Calculated properties

| Crystal | Space group | Theory | Result |
|---|---|---|---|
| Li4SrSe2I2 | P4/mmm | DFT-PBEsol | volume of the conventional unit cell (Z = 1) 246.7 Å³ |
| 1T-TiSe$_2$ | P$\bar{3}$m1 | rVV10 | volume of the conventional unit cell (Z = 1) 67.24 Å³ |
| tetragonal Au$_3$Ta | I4/mmm | mBEEF | volume of the conventional unit cell (8 atoms) 133.2 Å³ |
| hexagonal ScInO$_3$ | P6$_3$/mmc | DFT-PBEsol | volume of the conventional unit cell (10 atoms) 127.8 Å³; volume per atom 12.78 Å³ |
| MgGaAl | Imma | DFT-PBEsol | volume of the conventional unit cell (Z = 4) 219.5 Å³ |
| monoclinic GaAlPbO$_4$ | Cc | DFT (LDA) | volume of the conventional unit cell (28 atoms) 393.4 Å³ |
| triclinic AuHf$_{15}$C$_8$N$_8$ | P1 | DFT (r2SCAN) | volume of the conventional unit cell 391.4 Å³; number of formula units Z 1 |
| CdPb4S4Se | R3m | hybrid DFT (HSE06) | volume of the conventional unit cell (hexagonal axes) 772.0 Å³; number of formula units Z 3 |
| monoclinic Ga$_3$InP$_3$Sb | Pm | DFT (r2SCAN) | volume of the conventional unit cell 189.4 Å³; number of atoms in the cell 8; volume per atom 23.68 Å³ |
| tetragonal Ti$_2$Ba$_3$Te$_6$ | I4/mmm | hybrid DFT (HSE06) | volume of the conventional unit cell 819.1 Å³; number of atoms in the cell 22 |
| tetragonal PtIrMn$_2$ | P4/mmm | DFT (r2SCAN) | volume of the conventional unit cell 56.60 Å³; number of atoms in the cell 4 |
| trigonal Al$_2$CS | P$\bar{3}$m1 | r²SCAN+rVV10 | volume of the conventional unit cell (8 atoms) 123.1 Å³ |
| tetragonal Sn$_6$InNi$_4$ | I$\bar{4}$2m | DFT-PBEsol | volume of the conventional unit cell 421.4 Å³; number of atoms in the cell 22; volume per atom 19.15 Å³ |
| tetragonal Pt$_3$Zr$_3$Ge$_2$C | I$\bar{4}$m2 | DFT (r2SCAN) | volume of the conventional unit cell 334.6 Å³; number of formula units Z 2 |
| NaTl2SbCl6 | Fm-3m, no. 225 | HSEsol | volume of the conventional unit cell 1161 Å³; number of atoms in the cell 40; volume per atom 29.03 Å³ |
| Sc4In4Te3Se5 | Cm | DFT (r2SCAN) | volume of the conventional unit cell (32 atoms) 897.9 Å³; volume per atom 28.06 Å³ |